Calculated properties

monolayer TiS3 on Bi(0001) by r2SCAN+rVV10 with HSE06 band edges (remark: this method failed a lab check: a barrier's change between two contacts, against spectra) -> Schottky barrier to the conduction band 0.286 eV, Schottky barrier to the valence band 0.829 eV
SnCu2Sb in P-6m2, in the Ni2SnSb lattice by HSE06 hybrid DFT (remark: doubtful) -> Fermi velocity averaged over the Fermi surface 10.44 10⁵ m/s
In2CrTeO8 in Cmmm by r2SCAN meta-GGA -> root-mean-square displacement of In along one axis at 0 K 0.032 angstrom, root-mean-square displacement of Cr along one axis at 0 K 0.036 angstrom, root-mean-square displacement of Te along one axis at 0 K 0.027 angstrom, root-mean-square displacement of O along one axis at 0 K 0.055 angstrom
Cd3PbTe4 in Pmm2, on the lattice of Cd3HgTe4 by HSE06 hybrid DFT -> computed band gap Eg 1.6 eV
Cu2Ge in Fm-3m by SevenNet-0 (machine-learned potential) -> polycrystalline longitudinal sound velocity 4.016 km s⁻¹, transverse acoustic velocity vT in polycrystalline form 1.228 km s⁻¹, Debye temperature ΘD from the average sound velocity 168.4 K
BeO0.61N0.26 in contact with 4H-SiC by r2SCAN with hybrid band edges (remark: a learned potential made the glass) -> valence band offset (VBO, barrier for holes) 1.789 eV
V6MgO5F19 in P1 by r2SCAN+U+rVV10 -> effective mass of holes at 3° to the b-axis 4.7 m₀, hole mass 3° off the a-axis 24 m₀
Ga2Sr3O6 in I4/mmm by r2SCAN shifted to the HSE06 gap -> n⊥c (λ = 589 nm) 1.94, refractive index for 589 nm light polarised parallel to the c-axis 1.89
ZnxMg1−xGeO3 (x = 0.75) in R-3, random solid solution by HSE06 hybrid DFT -> computed band gap Eg 4.7 eV
Ce3CI5 in P-1 by r2SCAN meta-GGA -> net magnetization 0.0 μ_B/atom
Hf2Ge2SeS in P4mm by DFT-LDA -> ΔHf -1.1 eV per atom
TlBiSnTe3 in P21/m by r2SCAN+rVV10 -> Vzz(Tl) 12.2 ×10²¹ V/m², η of the EFG at Tl 0.67, Vzz(Bi) -12.7 ×10²¹ V/m², η of the EFG at Bi 0.27, absolute value of eQV_zz/h at the bismuth nucleus 130 MHz, highest pure quadrupole resonance frequency of bismuth 21.5 MHz
GdCd4O10B3 in Cm by r2SCAN meta-GGA -> largest on-site spin moment (sphere-integrated) 6.84 Bohr magnetons
CrHf2Si6 in C222 by MACE-MPA-0 (machine-learned potential) -> wavenumber of the lowest-lying optical phonon at the Brillouin zone centre (negative if imaginary) 101.6 cm^-1
amorphous Ge–Sb–Se (26 at.% Ge, 30 at.% Sb and 44 at.% Se) by r2SCAN+rVV10 (remark: a learned potential made the glass; this method failed its lab check; its conductivities tend to be low) -> vibrational thermal conductivity at 600 K in the Allen–Feldman model 0.166 W/mK
Cu2Sm2Ba4O9 in P-4n2 by r2SCAN+U -> ⟨q_Bader⟩(Ba) 1.51 e, ⟨q_Bader⟩(Sm) 2.13 e, ⟨q_Bader⟩(Cu) 1.03 e, ⟨q_Bader⟩(O) -1.37 e
Bi4ZnMgCa2 in I-4m2 by r2SCAN+rVV10 -> stiffness matrix element C11 93.5 GPa, stiffness matrix element C12 34.5 GPa, stiffness matrix element C13 17.7 GPa, stiffness matrix element C33 53.3 GPa, stiffness matrix element C44 20.8 GPa, stiffness matrix element C66 34.0 GPa
AgCuNpCl6 in P-31c by r2SCAN+U+rVV10 -> nearest-neighbour bond length d(Cu–Cl) 2.54 angstrom, nearest-neighbour bond length d(Np–Cl) 2.62 angstrom, nearest-neighbour bond length d(Ag–Cl) 2.70 angstrom
Mo2W3Te6S4 in P1 by r2SCAN meta-GGA -> ΔHf -0.5 eV per atom
ZnBeSi2SbP3 in P1 by r2SCAN meta-GGA -> polycrystalline longitudinal sound velocity 6.659 km s⁻¹, transverse acoustic velocity vT in polycrystalline form 3.996 km s⁻¹, Debye temperature ΘD from the average sound velocity 488.3 K
TaCu3Po4 in P-43m, (100) surface by r2SCAN meta-GGA (remark: may be polar) -> surface energy per unit area 0.5 J/m2
TiRuPtZn in F-43m by r2SCAN meta-GGA -> stiffness matrix element C11 329 GPa, stiffness matrix element C12 168 GPa, stiffness matrix element C44 119 GPa
SrCaCd2Sn2 in P3m1 by HSE06 hybrid DFT -> density of states within about 0.2 eV of the Fermi energy 0.065 states/eV per atom, arithmetic mean of the Voigt and Reuss shear moduli 31.71 GPa, aggregate Young's modulus Y (VRH) 76.34 GPa, elastic stiffness constant C11 93.69 GPa, elastic stiffness constant C12 34.92 GPa, elastic stiffness constant C13 20.79 GPa
NaSbF6 in Fm-3m by r2SCAN meta-GGA -> electronic band gap at the r2SCAN level without SOC 6.26 eV